{"formula": "Na4ZnTeO6", "sg": "C2", "xc": "HSE06 hybrid DFT", "theoretical Eg [eV]": 4.0}
{"formula": "cobalt distannide", "sg": "I4/mcm", "xc": "r2SCAN meta-GGA", "theoretical Eg [eV]": 0.0}
{"formula": "RbBaVS4", "sg": "P2_1/m", "xc": "r²SCAN+rVV10", "theoretical Eg [eV]": 1.8}
{"formula": "Hf4SnS5Se5", "sg": "P3m1", "xc": "EV93", "theoretical Eg [eV]": 0.5}
{"formula": "Cu2FeAlTe4", "sg": "P-4m2", "xc": "HSE06 hybrid DFT", "theoretical Eg [eV]": 1.0}
{"formula": "NbRh", "sg": "P4/mmm", "case": "+1.6% biaxial strain in the (100) plane, other dimensions held", "xc": "GGA-PBEsol", "theoretical Eg [eV]": 0.0, "experimental value": "unstrained NbRh (L1_0, P4/mmm): band gap = 0 eV (a metal, no gap)"}
{"formula": "Mg2BeS3", "sg": "Cc", "case": "under +4.5% shear between [010] and [001]", "xc": "GGA-PBEsol", "theoretical Eg [eV]": 3.1}
{"formula": "Tb(SO4)(OH)", "sg": "P2_1/c", "xc": "HSE06 hybrid DFT", "remark": "4f levels left out", "theoretical Eg [eV]": 7.6}
{"formula": "tricesium hexafluoroscandate", "sg": "P2_1/c", "xc": "HSE06 hybrid DFT", "theoretical Eg [eV]": 8.5}
{"formula": "SbSe2", "sg": "C2/m", "case": "-2% biaxial strain in the (001) plane", "xc": "HSE06+D3", "theoretical Eg [eV]": 1.2}
{"formula": "SrCa2PbSe3S", "sg": "P4/mmm", "xc": "r2SCAN meta-GGA", "theoretical Eg [eV]": 1.5}
{"formula": "HfPd5Cu2", "sg": "I4/mmm", "case": "(100) slab, 6.0 Å thick film", "xc": "HSE06 hybrid DFT", "theoretical Eg [eV]": 0.0}
{"formula": "Ba4Mo6O19", "sg": "I23", "xc": "HSE06 hybrid DFT", "theoretical Eg [eV]": 1.6}
{"formula": "CaCr2Se4", "sg": "P2/m", "xc": "HSE06 hybrid DFT", "theoretical Eg [eV]": 1.0}
{"formula": "orthoferrite SmFeO3", "sg": "Pnma", "case": "on the r2SCAN+U structure", "xc": "CAM-B3LYP", "remark": "4f levels left out", "theoretical Eg [eV]": 6.7, "experimental value": "optical gap = 2.06 eV"}
{"formula": "Bi3SbSeTe5", "sg": "R3m", "xc": "TPSSh", "theoretical Eg [eV]": 0.8}
{"formula": "Mg3ZnSe4", "sg": "Amm2", "xc": "optPBE-vdW", "theoretical Eg [eV]": 2.0}
{"formula": "C11H15BF2", "sg": "P-1", "xc": "HSE06 hybrid DFT", "theoretical Eg [eV]": 4.2}
{"formula": "NbRhPt2", "sg": "P4/mmm", "xc": "r2SCAN meta-GGA", "theoretical Eg [eV]": 0.0}